crystal, symmetry, system, theory, result
Ta4Rh5, I4/mmm, "(110) surface, ending in 3 Rh over 2 Ta", r²SCAN, work function 4.44 eV
orthorhombic AsBO3, Fdd2, -, r²SCAN, calculated least direct gap 4.59 eV
N2S3O, Cc, -, r2SCAN+rVV10, density 2.14 g/cm³; energy above competing phases 386 meV/atom; cohesive energy 3.51 eV/atom
monoclinic GaIrMnO6, C2/c, -, r2SCAN+U, formation energy -1.44 eV/atom
triclinic MgMo2O10P2, P-1, at 600 kelvin, r2SCAN+U, frequency below which heat is carried (50%) 89 cm-1; frequency below which heat is carried (90%) 309 cm-1
δ′-Al3Li, Pm-3m, -, GGA-PBE, elastic constant C33 131 GPa; elastic constant C44 38.9 GPa; elastic constant C66 38.9 GPa
monoclinic Au2F8Sb, C2/m, -, r2SCAN+rVV10, "electrons per atom (filled shells, F 2p) 5.6; band centre from the Fermi level (filled shells, F 2p) -4.41 eV"
MgGa9Al2, P6/mmm, -, r²SCAN, interband ε2 (0.5 eV) 370; interband ε2 (0.75 eV) 177; interband ε2 (1 eV) 82; interband ε2 (1.25 eV) 43; interband ε2 (1.5 eV) 27; interband ε2 (2 eV) 14
cubic Fr2I6Pu, Fm-3m, -, r2SCAN+rVV10 shifted to the HSE06 gap, direct absorption at 589 nm 8.8 per μm; efficiency of an ideal solar cell 0.5 μm thick by direct absorption 29.2 %
hexagonal GeP2Zr6, P-62m, -, r²SCAN, reflectance (450 nm) 39 %; reflectance (550 nm) 64 %; reflectance (633 nm) 64 %; reflectance (650 nm) 64 %
Cu3Au-type Pt3V(211) surface, -, -, r²SCAN, work function 4.95 eV
TlIn2IO8, Cmmm, -, HSE, calculated band gap 1.61 eV